Computed values

r²SCAN+rVV10 predicts that Ba2MgP2 (space group Cmc21) (at 600 K) has a median free path (heat carriers) of 17 nm, a median speed (heat carriers) of 2.0 km/s and a median lifetime (heat carriers) of 8.2 ps.
DFT (r2SCAN) predicts that Ba2SrRuO6 (space group I4/m) (at 300 K) has a median free path (heat carriers) of 1.3 nm, a median speed (heat carriers) of 1.9 km/s and a median lifetime (heat carriers) of 0.80 ps.
DFT (r2SCAN) predicts that Y6MnSn2S14 (space group P3) (at 300 K) has a median free path (heat carriers) of 24 nm, a median speed (heat carriers) of 2.4 km/s and a median lifetime (heat carriers) of 9.0 ps.
DFT (r2SCAN) predicts that Sr2HfSnO6 (space group P21/c) (at 300 K) has a median free path (heat carriers) of 34 nm, a median speed (heat carriers) of 3.0 km/s and a median lifetime (heat carriers) of 9.1 ps.
DFT (r2SCAN) gives tetragonal LuLiF$_4$ (at 300 K) a median free path (heat carriers) of 42 nm, a median speed (heat carriers) of 2.3 km/s and a median lifetime (heat carriers) of 17 ps.
DFT (r2SCAN) gives SnSi$_2$S$_6$ (space group C2/c) (at 300 K) a median free path (heat carriers) of 49 nm, a median speed (heat carriers) of 2.3 km/s and a median lifetime (heat carriers) of 19 ps.
DFT (r2SCAN) predicts that Au$_3$SbS$_3$ (space group R3c) (at 600 K) has a median free path (heat carriers) of 11 nm, a median speed (heat carriers) of 1.1 km/s and a median lifetime (heat carriers) of 8.4 ps.
DFT (r2SCAN) predicts that Co3N (space group P6322) (at 300 K) has a median free path (heat carriers) of 20 nm, a median speed (heat carriers) of 2.6 km/s and a median lifetime (heat carriers) of 8.9 ps.
DFT (r2SCAN) gives MgSe2O7 (space group P-1) (at 300 K) a median free path (heat carriers) of 12 nm and a median speed (heat carriers) of 2.3 km/s.
r²SCAN+U predicts that spinel Co$_3$O$_4$ (at 600 K) has a median free path (heat carriers) of 75 nm, a median speed (heat carriers) of 4.0 km/s and a median lifetime (heat carriers) of 18 ps.
DFT (r2SCAN) predicts that ZnSm$_2$BaO$_5$ (space group Pnma) (at 300 K) has a median free path (heat carriers) of 28 nm, a median speed (heat carriers) of 2.6 km/s and a median lifetime (heat carriers) of 11 ps.
DFT (r2SCAN) gives Nb$_2$C (space group P$\bar{3}$m1) (at 600 K) a median free path (heat carriers) of 80 nm, a median speed (heat carriers) of 2.8 km/s and a median lifetime (heat carriers) of 19 ps.
DFT (r2SCAN) gives La$_3$WO$_9$B (space group P6$_3$) (at 300 K) a median free path (heat carriers) of 6.7 nm, a median speed (heat carriers) of 2.4 km/s and a median lifetime (heat carriers) of 4.1 ps.
DFT (r2SCAN) gives VCrMnS$_4$ (space group Cm) (at 600 K) a median free path (heat carriers) of 9.4 nm, a median speed (heat carriers) of 3.2 km/s and a median lifetime (heat carriers) of 2.7 ps.
r²SCAN+rVV10 predicts that Bi$_4$Au$_3$Pr$_3$ (space group I$\bar{4}$3d) (at 600 K) has a median free path (heat carriers) of 27 nm, a median speed (heat carriers) of 1.7 km/s and a median lifetime (heat carriers) of 15 ps.
DFT (r2SCAN) predicts that Ga$_2$SrP$_2$ (space group R$\bar{3}$m) (at 600 K) has a median free path (heat carriers) of 23 nm, a median speed (heat carriers) of 2.8 km/s and a median lifetime (heat carriers) of 7.1 ps.